Calculated properties

Y2NbRh3 in R-3m | DFT-r2SCAN | avg. Im ε_inter for λ from 800 to 2500 nm 30
bilayer of AgInP2Se6 | r2SCAN+rVV10 | normal stiffness 43.6 GPa/nm | interfacial shear stiffness 16.9 GPa/nm | interlayer gap between outermost atomic planes 3.187 Å
monoclinic Sr2LaBiO6 in P21/c, monoclinic | DFT-r2SCAN | elastic stiffness C44 54.4 GPa | elastic stiffness C55 44.6 GPa | elastic stiffness C66 63.5 GPa | elastic stiffness C15 -0.9 GPa | elastic stiffness C25 10.8 GPa | elastic stiffness C35 -10.8 GPa
tetragonal TaRu2Zn in P4/mmm, tetragonal | DFT-r2SCAN | Fermi-level density of states 0.58 per eV per atom